Q: What does r2SCAN, harmonic, at constant volume give for DyPt8P2 (space group C2/m)?
A: The constant-volume heat capacity at 298 K (r2SCAN, harmonic approximation) is 257 J/(mol K).

Q: What does PBEsol+DMFT give for ZrTa2MoB4 (space group Pmm2)?
A: The electronic specific heat coefficient is 4.024 mJ/(mol K²).

Task: estimate the DFT (r2SCAN) result for Ti2Ge3Si (space group Pmma).
Answer: E above hull 54 meV atom⁻¹, cohesive energy 4.71 eV per atom, DOS at E_F 0.24 per eV per atom, γ_bare 3.48 mJ/(mol K²) and theoretical density 6.06 g/cm^3

Task: estimate the r2SCAN+rVV10 result for BaSr2Zn2Ga2 (space group R-3m).
Answer: E above hull 31 meV atom⁻¹, cohesive energy 2.58 eV per atom, DOS at E_F 0.65 per eV per atom, γ_bare 10.78 mJ/(mol K²) and theoretical density 4.39 g/cm^3

Q: What does PBEsol+DMFT give for MoSi2C3 (space group P63mc)?
A: The electronic specific heat coefficient is 3.084 mJ/(mol K²).

Q: What does r2SCAN, harmonic give for actinium(III) oxide (Ac2O3) (space group C2/m)?
A: The ω_upper/ω_lower of the lowest phonon gap (r2SCAN, 1 if none) is 1.02, the E_ZPE (r2SCAN) is 43.1 meV atom⁻¹ and the vibrational entropy S_vib at 298 K (r2SCAN) is 147.0 J/(mol K).

Q: What does r2SCAN+rVV10 give for non-crystalline hafnium silicon oxide (Si/(Hf+Si) = 0.27) (remark: a learned potential made the glass)?
A: The S_vib at T = 300 K is 2.25 k_B per atom and the zero-point energy is 77.5 meV atom⁻¹.

Q: What does DFT (r2SCAN) give for Cu2CdSiTeSe3 (space group Cm)?
A: The C_V at 50 K is 76.0 J/(mol K), the C_V at 100 K is 135.2 J/(mol K), the C_V at 200 K is 175.2 J/(mol K), the C_V at 298 K is 187.2 J/(mol K), the C_V at 600 K is 196.0 J/(mol K) and the C_V at 1000 K is 198.4 J/(mol K).

Task: estimate the DFT (r2SCAN) result for Y4Au5Zn3 (space group Pm).
Answer: E above hull 15 meV atom⁻¹, cohesive energy 3.94 eV per atom, DOS at E_F 0.57 per eV per atom, γ_bare 16.2 mJ/(mol K²), theoretical density 10.32 g/cm^3 and formation energy E_f calculated with spin–orbit coupling (SOC) -0.809 eV per atom

Q: What does r2SCAN+rVV10 give for non-crystalline Zr0.49Hf0.28Ta0.23Ox (remark: a learned potential made the glass)?
A: The S_vib at T = 300 K is 2.31 k_B per atom and the zero-point energy is 69.6 meV atom⁻¹.

Task: estimate the PBEsol+DMFT result for Ti4CuGa (space group I422).
Answer: electronic specific heat coefficient 26.364 mJ/(mol K²)

Task: estimate the DFT (r2SCAN) result for TiTaN (space group P4/mmm).
Answer: E above hull 91 meV atom⁻¹, cohesive energy 7.03 eV per atom, DOS at E_F 0.33 per eV per atom, γ_bare 2.31 mJ/(mol K²), theoretical density 10.63 g/cm^3 and formation energy E_f calculated with spin–orbit coupling (SOC) -1.218 eV per atom